Formula & Symmetry & Theory & Result \\
\hline
Sc$_3$As$_2$S & P6$_3$/mmc, no. 194 & r²SCAN & volume of the unit cell (12 atoms) 237.8 Å³ \\
Ni$_4$GaAs & Pmn2$_1$, no. 31 & r²SCAN & volume of the unit cell 139.7 Å³; number of formula units Z 2 \\
MgS & P63/mmc & r²SCAN+rVV10 & volume of the unit cell 83.80 Å³; number of formula units Z 2; volume per atom 20.95 Å³ \\
Co4CuSe8 & F-43m & r²SCAN & volume of the unit cell (52 atoms) 963.5 Å³; volume per atom 18.53 Å³ \\
BaSi2 & P6/mmm & PBEsol & volume of the unit cell 72.40 Å³; number of formula units Z 1; volume per atom 24.13 Å³ \\
La$_3$Au$_2$ & Fmmm, no. 69 & PBEsol & volume of the unit cell (Z = 4) 536.2 Å³; volume per atom 26.81 Å³ \\
Ni8Zn5HgGe2 & Cmmm & PET-OMat-S (machine-learned potential) & volume of the unit cell 404.6 Å³; number of atoms in the cell 32 \\
SrPt$_2$AlGe & P4/nmm, no. 129 & r²SCAN+SOC & volume of the unit cell (Z = 2) 195.5 Å³; volume per atom 19.55 Å³ \\